First-principles data

| compound | space group | functional | result |
|---|---|---|---|
| tetragonal Sn2PtRhLa | P4/nmm, no. 129 | r2SCAN | number of electrons in occupied 5d states per Pt atom 9.0; E_F-referenced center of mass of the occupied Pt 5d partial DOS -3.79 eV; number of electrons in occupied 5s states per Sn atom 1.3; E_F-referenced center of mass of the occupied Sn 5s partial DOS -8.02 eV; number of electrons in occupied 5p states per Sn atom 2.7; E_F-referenced center of mass of the occupied Sn 5p partial DOS -3.36 eV |
| orthorhombic HoSeO3Cl | Pnma, no. 62 | r2SCAN | number of electrons in occupied 5d states per Ho atom 1.2; centroid of the occupied Ho 5d PDOS (E_VBM = 0) -2.69 eV; number of electrons in occupied 4p states per Se atom 2.1; centroid of the occupied Se 4p PDOS (E_VBM = 0) -4.56 eV; number of electrons in occupied 3p states per Cl atom 5.5; centroid of the occupied Cl 3p PDOS (E_VBM = 0) -1.15 eV |